First-principles data

Compound	Case	Theory	Remark	Result
O60Y40 glass	S_O center	HSE06	this method failed its lab check; a learned potential made the glass	std. dev. of the +2/+1 charge transition level (above VBM, over sites) 0.40 eV; std. dev. of the +1/0 charge transition level (above VBM, over sites) 0.32 eV; std. dev. of the +2/0 charge transition level (above VBM, over sites) 0.23 eV
amorphous La2O3	P on O's site	HSE06	this method failed its lab check; a learned potential made the glass	std. dev. of the +1/0 charge transition level (above VBM, over sites) 0.13 eV; std. dev. of the 0/-1 charge transition level (above VBM, over sites) 0.15 eV; std. dev. of the +1/-1 charge transition level (above VBM, over sites) 0.09 eV